Calculated properties

r2SCAN+rVV10 shifted to the HSE06 gap predicts that trigonal Cl6CsInPb (#149) has a RI at 589 nm (polarization ⊥ c) of 1.77 and a refractive index nc at 589 nm of 1.74.

r2SCAN shifted to the HSE06 gap + SOC predicts that orthorhombic AtF2NaO2 (#63) has a refractive index at 589 nm for light polarized along a of 1.74, an index of refraction along b at a wavelength of 589 nm of 1.74 and a refractive index nc at 589 nm of 2.06.

r2SCAN shifted to the HSE06 gap predicts that monoclinic AgC4Mg3O12 (#5) has a refractive index at 589 nm for light polarized along a of 0.74, a refractive index along c* at a wavelength of 589 nm of 1.54 and an index of refraction along b at a wavelength of 589 nm of 1.69.

r2SCAN shifted to the HSE06 gap + SOC gives rhombohedral BrCsIK (#160) a RI at 589 nm (polarization ⊥ c) of 1.71 and a refractive index nc at 589 nm of 1.72.

r2SCAN shifted to the HSE06 gap + SOC predicts that orthorhombic Bi2CaO4 (#43) has a refractive index at 589 nm for light polarized along a of 2.81, an index of refraction along b at a wavelength of 589 nm of 2.93 and a refractive index nc at 589 nm of 2.59.

r2SCAN shifted to the HSE06 gap + SOC gives triclinic Te3Y2 (#2) an index of refraction at 589 nm almost perpendicular to the ab-plane of 3.52, a refractive index n at 16° from [100] (λ = 589 nm) of 3.65 and a refractive index n at 14° from [010] (λ = 589 nm) of 3.67.

r2SCAN+U shifted to the HSE06 gap predicts that rhombohedral Cr2MnO6Sn (#146) has a RI at 589 nm (polarization ⊥ c) of 2.23 and a refractive index nc at 589 nm of 2.21.

r2SCAN shifted to the HSE06 gap predicts that orthorhombic BiO8OsSc2 (#65) has a refractive index at 589 nm for light polarized along a of 3.31, an index of refraction along b at a wavelength of 589 nm of 2.81 and a refractive index nc at 589 nm of 3.15.

r2SCAN+rVV10 shifted to the HSE06 gap predicts that triclinic C14H6BiClN2O4 (#2) has a n (λ = 589 nm, E at 17° to c) of 1.72, a refractive index n at 43° from [100] (λ = 589 nm) of 2.16 and a principal refractive index at 589 nm approximately along b* of 2.39.

r2SCAN+U shifted to the HSE06 gap predicts that LiFeSi2O6 (P21/c) has a n (λ = 589 nm, E at 34° to c) of 1.77, an index of refraction along b at a wavelength of 589 nm of 1.79 and a refractive index n at 46° from [100] (λ = 589 nm) of 1.80.

r2SCAN shifted to the HSE06 gap gives monoclinic C6FeK3N6 an index of refraction along b at a wavelength of 589 nm of 1.62, a n (λ = 589 nm, E at 32° to c) of 1.63 and a refractive index n at 49° from [100] (λ = 589 nm) of 1.63. Experiment gives it a refractive index of 1.5689 (monoclinic, anisotropic crystal).

r2SCAN+U shifted to the HSE06 gap gives triclinic CoO8P2SrZn (#2) a refractive index n at 21° from [010] (λ = 589 nm) of 1.70, a n (λ = 589 nm, E at 18° to c) of 1.72 and a refractive index n at 37° from [100] (λ = 589 nm) of 1.74.